Calculated properties

r2SCAN predicts that the point defect Se_Cl in LiAgCl2 (lithium silver chloride) [I-42d] (1 of 16 replaced) has a mean distance between the dopant and its 4 nearest neighbours of 2.578 Å and a ΔV/V (per-atom volumes) of -2.837 %.